compound	symmetry	method	result
TaMoO5	C2/c	r²SCAN+U	elastic constant C46 14.1 GPa
La2AgS4	P21/c	r²SCAN	elastic constant C11 96.3 GPa; elastic constant C12 54.9 GPa; elastic constant C13 50.2 GPa; elastic constant C22 111 GPa; elastic constant C23 40.7 GPa; elastic constant C33 101 GPa
barium metatantalate (BaTa2O6)	P4/mmm	r²SCAN	elastic constant C11 443 GPa; elastic constant C12 83.6 GPa; elastic constant C13 122 GPa; elastic constant C33 378 GPa; elastic constant C44 59.5 GPa; elastic constant C66 102 GPa
Mg3Pd2CuIn3	P-62m	r²SCAN	elastic constant C11 141 GPa; elastic constant C12 67.0 GPa; elastic constant C13 63.0 GPa; elastic constant C33 96.3 GPa; elastic constant C44 39.6 GPa